formula	symmetry	functional	result
Ag₂HgO₂	C2/c	r²SCAN+rVV10	cell volume (Z = 4) 336.8 Å³
SrAg₂RuF₈	P2/m	DFT-r2SCAN	volume of the unit cell (Z = 1) 177.6 Å³